DFT results

crystal & symmetry & functional & theoretical band gap Eg of the nonmetallic spin channel [eV] \\
\hline
U3Pb2Se8 & #12 & r²SCAN+rVV10 & 2.32 \\
Pu2KO7 & #65 & r2SCAN meta-GGA & 1.25 \\
Pu2PaCs3Te6 & #12 & r²SCAN+rVV10 & 2.21 \\
IrFrCl6 & #166 & r²SCAN+rVV10 & 2.71 \\